DFT results

Calculations on the Ta-W-Mo compound Ta$_{8}$W$_{2}$Mo (C2/m, monoclinic) with r²SCAN yield a shear modulus of 78.5 GPa, a Young's modulus of 211 GPa, a Poisson ratio of 0.34, a density of 16.6 g/cm³, a hydrostatic bulk modulus of 225 GPa and a universal anisotropy index of 0.14. With r²SCAN, we obtain for Ca3ZnGe3 (C2/m) a shear modulus of 40.2 GPa, a Young's modulus of 96.7 GPa, a Poisson ratio of 0.20, a density of 4.19 g/cm³, a hydrostatic bulk modulus of 54.3 GPa and a universal anisotropy index of 0.11. With r²SCAN, we obtain for LaAgZnTeO$_{6}$ (P2$_{1}$, monoclinic) a shear modulus of 43 GPa and a Young's modulus of 117 GPa. Calculations on the Mg-Ni-Al compound Mg$_{2}$Ni$_{2}$Al (Immm, orthorhombic) with r²SCAN yield a shear modulus of 43.9 GPa, a Young's modulus of 114 GPa, a Poisson ratio of 0.30, a density of 4.24 g/cm³, a hydrostatic bulk modulus of 90.7 GPa and a universal anisotropy index of 0.50. With r²SCAN, we obtain for the La-Mg-Zn compound La$_{6}$MgZn (I4/mmm, tetragonal) a shear modulus of 19.4 GPa, a Young's modulus of 48.2 GPa, a Poisson ratio of 0.24, a density of 5.67 g/cm³, a hydrostatic bulk modulus of 31.1 GPa and a universal anisotropy index of 1.6. With r2SCAN+rVV10, we obtain for Sr$_{2}$LaYSe$_{4}$ (strontium lanthanum yttrium selenide) (P2/m, monoclinic) a shear modulus of 37.1 GPa, a Young's modulus of 93.0 GPa, a Poisson ratio of 0.25, a density of 5.38 g/cm³, a hydrostatic bulk modulus of 62.4 GPa and a universal anisotropy index of 1.6. Calculations on YPd2Ag (P4/mmm) with r²SCAN yield a shear modulus of 29.5 GPa, a Young's modulus of 81.7 GPa, a Poisson ratio of 0.38, a density of 9.50 g/cm³, a hydrostatic bulk modulus of 118 GPa and a universal anisotropy index of 0.15. With r²SCAN, we obtain for Ti2PdPtZn4 (P-4m2) a shear modulus of 34.3 GPa, a Young's modulus of 95.7 GPa, a Poisson ratio of 0.39, a density of 9.42 g/cm³, a hydrostatic bulk modulus of 151 GPa and a universal anisotropy index of 14.